compound & symmetry & system & method & remark & result \\
\hline
CsCuTe & C2/m & - & r2SCAN+rVV10 & - & electron density of states mass 0.59 m_e; effective density of conduction states at 300 K 1.1e+19 per cm³; distance to the next conduction band 0.01 eV; hole mass 0.49 m_e; hole density of states mass 2.2 m_e; effective density of valence states at 300 K 7.9e+19 per cm³ \\
Ca$_2$BiAlO$_6$ & P2$_1$/c & 300 K & r2SCAN meta-GGA & - & frequency below which heat is carried (50%) 64 cm-1; frequency below which heat is carried (90%) 216 cm-1 \\
I4/mmm Nd2O2Te(103) on F-43m AlP(110) & - & - & r2SCAN+rVV10 with HSE06 band edges & 4f levels left out & valence offset (film less substrate) 0.559 eV; conduction offset (film less substrate) 0.467 eV \\
amorphous Si27Ge18Te50Se5 & - & - & r2SCAN with HSE06's shift & a learned potential made the glass; this method failed a lab check: Tauc gap, between like materials & theoretical Tauc gap 0.919 eV \\
Ba$_3$Lu$_2$O$_5$Te & P4/mmm & - & r2SCAN meta-GGA & - & elastic constant (C11) 156 GPa; elastic constant (C12) 79.3 GPa; elastic constant (C13) 42.9 GPa; elastic constant (C33) 85.8 GPa; elastic constant (C44) 37.4 GPa; elastic constant (C66) 66.1 GPa \\
Ba$_2$Ta$_2$O$_7$ & Cmcm & pressurized to 20 GPa & AM05 & - & theoretical band gap 2.3 eV \\
TaMnIrAl & F-43m & - & r2SCAN meta-GGA & - & static dielectric constant 47 \\
W5Mo3 & Im-3m & - & HSE06 hybrid DFT & doubtful & density of states within about 0.2 eV of the Fermi level 0.369 states/eV per atom \\